Calculated properties

Formula  Space group  Functional  Result
monoclinic Co₃O₂F₄  #14  r²SCAN+U  nearest-neighbour bond length d(Co–O) 1.75 Å; nearest-neighbour bond length d(Co–F) 2.00 Å
trigonal Cs₃AgMn₂Br₈  #164  r²SCAN+U+rVV10  nearest-neighbour bond length d(Mn–Br) 2.44 Å; nearest-neighbour bond length d(Ag–Br) 2.83 Å; nearest-neighbour bond length d(Cs–Br) 3.44 Å
Ag3F8  P21/c  DFT (r2SCAN)  nearest-neighbour bond length d(Ag–F) 1.92 Å
Cs2PbI3Cl  Immm  r²SCAN+rVV10  nearest-neighbour bond length d(Pb–Cl) 2.81 Å; nearest-neighbour bond length d(Pb–I) 3.10 Å; nearest-neighbour bond length d(Cs–I) 3.78 Å